Ga2SiS (I-42d, no. 122), point defect Si_S; r2SCAN with HSE06 band edges; lattice relaxation energy for electron capture by the -1 charge state 0.21 eV; ⟨ħω⟩ (e⁻ capture, initial q = -1) 31 meV; lower bound to the Huang-Rhys S factor for electron capture at a centre in charge state -1 6.6
delafossite copper gallium oxide, point defect C_O; r2SCAN with HSE06 band edges; lattice relaxation energy for electron capture by the 0 charge state 0.45 eV; ⟨ħω⟩ (e⁻ capture, initial q = 0) 60 meV; lower bound to the Huang-Rhys S factor for electron capture at a centre in charge state 0 7.5; classical activation energy for non-radiative electron capture by a centre of charge 0 0.34 eV; E_em (radiative e⁻ capture, initial charge 0) 0.78 eV
Sr6Pd5O15 (C2), O vacancy, site 4c at 0.14 0.85 0.85; r2SCAN with HSE06 band edges; lattice relaxation energy for electron capture by the +1 charge state 0.45 eV; ⟨ħω⟩ (e⁻ capture, initial q = +1) 56 meV; photoluminescence linewidth at 300 K for recombination of a conduction-band electron with the defect in charge state +1 0.42 eV
bismuth platinate (Fd-3m, no. 227), point defect Bi_Pt; r2SCAN with HSE06 band edges; E_rel (h⁺ capture at q = -1) 0.26 eV; ⟨ħω⟩ (h⁺ capture, initial q = -1) 42 meV; lower bound on the Huang–Rhys factor S for hole capture in charge state -1 6.1